Simulation summary

r2SCAN+rVV10 run on Rb2LiYBr6 elpasolite (Fm-3m) finished: formation enthalpy = -2.03 eV per atom
DFT (PBEsol) run on SrCuSbF (P4/nmm, No. 129) finished: electrical resistivity due to phonon scattering at 300 K along the least resistive direction = 26.31 uOhm cm, resistivity anisotropy ρ_max/ρ_min = 147.28, electron-phonon resistivity at 77 K in the Ziman approximation = 8.62 uOhm cm, phonon-limited temperature coefficient of resistivity α (300 K) = 0.34 % per K, τ_Drude(300 K) = 8.9 fs, ħω_p (PBEsol) = 3.74 eV
DFT (r2SCAN) run on TaGa4 (Im-3m, No. 229) finished: magnetic moment per atom = 0.00 μB/atom
DFT (PBEsol) run on AuGa2 (Fm-3m) finished: calculated density = 9.935 g/cm^3, average nearest-neighbor distance ⟨d_NN⟩ = 2.633 angstrom, length of lattice vector a = 6.081 angstrom, average of the 4 shortest interatomic distances from the Ga site = 2.633 angstrom [experiment: a = 6.095 Å (cubic)]
DFT (r2SCAN) run on TaNF (I4/mmm, No. 139) finished: calculated density = 8.76 g/cm^3, density of states at the Fermi level = 0.41 per eV per atom
DFT (PBE) run on Ti5ON4 (I4/mmm, No. 139) finished: calculated density = 5.37 g/cm^3, cohesive energy (E_coh) = 6.91 eV per atom, density of states at the Fermi level = 0.45 per eV per atom
DFT (r2SCAN) run on CuNiMnO4 (Imma, No. 74) finished: largest atomic magnetic moment = 2.61 Bohr magnetons, volume magnetization μ_0M = 0.67 T, unsigned degree of spin polarisation at E_F = 100 %, magnetic energy difference ΔE = E_other − E_FM (lowest-energy other order) = 4 meV per magnetic atom
DFT (PBEsol) run on Cu2CdSiSe4 (I-4, No. 82), +0.5% uniaxial strain along [001] finished: calculated bandgap energy = 0.42 eV
MACE-MPA-0 (machine-learned potential) run on Ta2NbN3 (R32, No. 155) finished: lowest optical phonon frequency at Γ (imaginary shown as negative) = 150.2 cm^-1
DD-RSH-CAM run on K4Ca(CN2)3 (Im-3m, No. 229) finished: offset of the lowest direct gap above the band gap calculated with DD-RSH-CAM = 0.42 eV
r2SCAN+rVV10 run on Rb3Cu3Sb2 (R-3m, No. 166), no spin finished: calculated density = 4.74 g/cm^3, cohesive energy (E_coh) = 2.81 eV per atom
DFT (PBE) run on hcp Cd (P63/mmc) finished: DOS within ~0.2 eV of E_F = 0.218 states/eV per atom, mean Fermi speed = 14.34 10⁵ m/s